Computed values

GGA-PBEsol predicts that tetragonal strontium indium nitride SrInN (space group P4/nmm) has a volume of the conventional unit cell of 121.9 Å³ and a number of atoms in the cell of 6.
GGA-PBE predicts that rhombohedral cesium gadolinium iodide Cs3GdI6 (space group R-3m) has a unit cell volume (hexagonal axes) of 2232 Å³, a number of atoms in the cell of 30 and a volume per atom of 74.40 Å³.
MS1 predicts that Nb2CSb MAX phase (space group P63/mmc) has a cell volume V of 125.6 Å³ and a number of formula units Z of 2.
OFR2 gives monoclinic Hf2Ta6SiGe3 (space group C2) a unit cell volume of 404.5 Å³ and a number of formula units Z of 2.
r²SCAN predicts that cubic strontium rhenium technetium oxide Sr2ReTcO6 (space group Fm-3m) has a conventional cell volume (Z = 4) of 500.0 Å³.
r²SCAN+D4 predicts that BiSe2 (space group C2/m) has a volume of the conventional unit cell of 675.8 Å³ and a number of atoms in the cell of 24.
r²SCAN predicts that TaNb2C3 (space group C2/m) has a unit cell volume of 268.5 Å³ and a number of atoms in the cell of 24.
optB88-vdW gives tetragonal manganese ruthenium germanide MnRu4Ge3 (space group I4/mmm) a unit cell volume (16 atoms) of 222.7 Å³.
r²SCAN gives tetragonal Rh2IrSn intermetallic (space group I4/mmm) a cell volume of 121.8 Å³, a number of formula units Z of 2 and a volume per atom of 15.22 Å³.
GGA-PBEsol gives monoclinic tin tantalum niobium sulfide SnTaNbS6 (space group Cm) a cell volume V (18 atoms) of 422.9 Å³.
HSE predicts that monoclinic NaAg(CN)2 (space group C2/c) has a cell volume V of 446.6 Å³ and a number of atoms in the cell of 24.
r²SCAN gives cubic ZrAu2Al intermetallic (space group Fm-3m) a cell volume (16 atoms) of 288.9 Å³.
r²SCAN+rVV10 gives Na2GeSeCl2 (space group Pmn21) a volume of the unit cell of 271.6 Å³ and a number of atoms in the cell of 12.
PBE+U predicts that MgCrNiO4 (space group Pmmn) has a volume of the unit cell (Z = 4) of 297.6 Å³.
WC gives monoclinic magnesium molybdenum selenide MgMoSe4 (space group P2/c) a volume of the unit cell (Z = 2) of 275.0 Å³.
GGA-PBEsol predicts that orthorhombic magnesium platinum oxide Mg2PtO4 (space group Cmmm) has a volume of the unit cell of 155.1 Å³, a number of atoms in the cell of 14 and a volume per atom of 11.08 Å³.
r²SCAN predicts that trigonal Al (space group P-3m1) has a unit cell volume of 748.8 Å³, a number of atoms in the cell of 45 and a volume per atom of 16.64 Å³.
PET-MAD-S 1.6 (machine-learned potential) predicts that Ga3P2As (space group Imm2) has a unit cell volume of 252.6 Å³ and a number of atoms in the cell of 12.
optB88-vdW predicts that orthorhombic platinum palladium germanide PtPdGe2 (space group Pmn21) has a unit cell volume of 137.2 Å³, a number of atoms in the cell of 8 and a volume per atom of 17.15 Å³.
r²SCAN gives hexagonal lanthanum platinum antimonide LaPtSb (space group P63mc) a cell volume of 152.8 Å³ and a number of atoms in the cell of 6.
GGA-PBEsol gives rhombohedral indium aluminum antimonide In4AlSb5 (space group R3m) a volume of the conventional unit cell (hexagonal axes) of 1006 Å³ and a number of formula units Z of 3.
r²SCAN predicts that tetragonal CsCo2(PO4)2 (space group I-4) has a conventional cell volume (52 atoms) of 991.1 Å³.
GGA-PBEsol predicts that tetragonal copper manganese hafnium sulfide Cu2MnHfS4 (space group I-42m) has a volume of the conventional unit cell of 309.2 Å³, a number of atoms in the cell of 16 and a volume per atom of 19.32 Å³.
vdW-DF-cx predicts that HfV2TiSi4 (space group R3m) has a conventional cell volume (hexagonal axes) of 359.6 Å³, a number of formula units Z of 3 and a volume per atom of 14.98 Å³.